Computed values

r²SCAN+rVV10 run on RbCsI₃ (#65) finished: unit cell volume (Z = 4) = 1065 Å³
r²SCAN+rVV10 run on SnPb₅S₆ (#12) finished: unit cell volume (24 atoms) = 621.6 Å³
GGA-PBEsol run on Ni₃Co₃FePt (#99) finished: unit cell volume (Z = 1) = 89.25 Å³
r²SCAN+U run on TbCoO3 (Pnma) finished: unit cell volume = 206.0 Å³, number of formula units Z = 4
r²SCAN run on MnGeP2 (I-42d) finished: unit cell volume = 329.3 Å³, number of atoms in the cell = 16
GGA-PBEsol run on CuMn (#166) (remark: doubtful) finished: unit cell volume (hexagonal axes, Z = 3) = 65.69 Å³
GGA-PBE run on Al₂ScInN₄ (#166) finished: unit cell volume (hexagonal axes) = 248.6 Å³, number of formula units Z = 3, volume per atom = 10.36 Å³
r²SCAN run on Ga₂NiSr₂ (#12) finished: unit cell volume (20 atoms) = 502.0 Å³
r²SCAN+rVV10 run on SnHfBr₆ (#148) finished: unit cell volume (hexagonal axes) = 750.7 Å³, number of atoms in the cell = 24
LDA run on Al₃ScS₄F₄ (#156) (remark: doubtful: it relaxed to a cell whose proportions differ from the given one's by over 8%) finished: unit cell volume (Z = 1) = 222.7 Å³, volume per atom = 18.56 Å³
r²SCAN run on IrTa₄ (#87) finished: unit cell volume = 171.6 Å³, number of formula units Z = 2
r²SCAN run on MnTi₄ (#87) finished: unit cell volume (Z = 2) = 155.9 Å³
r²SCAN run on Fe₈Mo₄Dy (#139) finished: unit cell volume = 368.7 Å³, number of formula units Z = 2
PET-OMat-S (machine-learned potential) run on Ba2Te2SeS (P1) finished: unit cell volume = 227.0 Å³, number of formula units Z = 1
PBE+D3(BJ) run on TiHfSe₄ (#12) finished: unit cell volume = 536.4 Å³, number of formula units Z = 4
r²SCAN run on W₃O₁₂B₂ (#8) finished: unit cell volume (34 atoms) = 469.2 Å³
r²SCAN run on GaAlSe3 (Cc) finished: unit cell volume (20 atoms) = 504.8 Å³
GGA-PBEsol run on HgHf₂N₂ (#99) finished: unit cell volume (5 atoms) = 89.99 Å³
r²SCAN run on AgMgVF6 (Imma) finished: unit cell volume (36 atoms) = 544.7 Å³
r²SCAN run on Li₃BO₃ (#160) finished: unit cell volume (hexagonal axes) = 380.5 Å³, number of atoms in the cell = 42
PET-MAD-S 1.6 (machine-learned potential) run on Zn₂Cd₂CaTe₅ (#160) finished: unit cell volume (hexagonal axes, 30 atoms) = 1019 Å³
r²SCAN+D3(BJ) run on ZrSeTe (P3m1) finished: unit cell volume (3 atoms) = 84.75 Å³, volume per atom = 28.25 Å³
r²SCAN run on MgLi₆Cl₈ (#225) finished: unit cell volume = 1078 Å³, number of atoms in the cell = 60
r²SCAN run on Ba4PdZn (C2/c) finished: unit cell volume = 1076 Å³, number of atoms in the cell = 24, volume per atom = 44.84 Å³
r²SCAN run on BiBa (#187) finished: unit cell volume (4 atoms) = 183.8 Å³, volume per atom = 45.95 Å³
LDA run on Cs2HgSnS4 (C2) finished: unit cell volume (Z = 2) = 478.0 Å³
HSE run on KBaSb (P63/mmc) finished: unit cell volume (Z = 2) = 234.2 Å³, volume per atom = 39.03 Å³
r²SCAN run on RhBaSO₆ (#149) finished: unit cell volume (9 atoms) = 120.3 Å³, volume per atom = 13.37 Å³
r²SCAN+rVV10 run on BiSrLi (#194) finished: unit cell volume = 174.9 Å³, number of atoms in the cell = 6
r²SCAN run on Li4PaS5 (I4/m) finished: unit cell volume = 373.4 Å³, number of atoms in the cell = 20
r²SCAN run on Pb2HfTiO6 (P4/mmm) finished: unit cell volume = 131.4 Å³, number of formula units Z = 1
SevenNet-0 (machine-learned potential) run on Al₇TiO₁₂ (#1) finished: unit cell volume = 175.6 Å³, number of atoms in the cell = 20